Computed values

trigonal germanium dioxide (10-10)/InGaO3(0001) interface
functional: r²SCAN+rVV10
shortest distance across: 1.73 Å
interface dipole: 1.89 eV

trigonal silica(10-10)/lanthanum gallate (110) interface
functional: r²SCAN+rVV10
shortest distance across: 1.62 Å

hafnium monosilicide (210)/boron phosphide (100) interface
functional: r²SCAN+rVV10
shortest distance across: 1.96 Å
interface dipole: -0.462 eV

I-42d MgGeP2(100) on F-43m AlP(100), fit 2
functional: r²SCAN+rVV10
shortest distance across: 2.35 Å

P-6m2 WC(10-11) on P63mc ZnS(10-10) [4H polytype]
functional: r²SCAN+rVV10
shortest distance across: 2.37 Å
interface dipole: -0.627 eV

SRO(010)/AlGaAs2(001) [zincblende (100)] interface
functional: r²SCAN+rVV10
shortest distance across: 1.83 Å
interface dipole: 0.52 eV

yttrium monoselenide (100)/rhombohedral indium monoselenide (0001) interface
functional: r²SCAN+rVV10
shortest distance across: 2.82 Å
interface dipole: -2.05 eV

ruthenium(10-10)/thallium indium diselenide (110) interface
functional: r²SCAN+rVV10
shortest distance across: 2.41 Å

Ta2Se3(10-1)/bismuth sulfide (100) interface
functional: r²SCAN+rVV10
shortest distance across: 2.83 Å

Cu3Al(100)/Cs2P3(111) interface, coincidence cell 2
functional: r²SCAN+rVV10
shortest distance across: 2.32 Å
interface dipole: 2.87 eV

AuSn(10-11)/sodium phosphide (0001) interface, coincidence cell 3
functional: r²SCAN+rVV10
shortest distance across: 2.35 Å
interface dipole: 2.38 eV

P63/mcm Sc5Si3(10-10) on I-42d CuGaS2(101)
functional: r²SCAN+rVV10
shortest distance across: 2.19 Å
interface dipole: -1.64 eV